Zr7N8 in P-1, interstitial S | r2SCAN | net spin moment change of the simulation cell after inserting one sulfur atom: 0.00 μ_B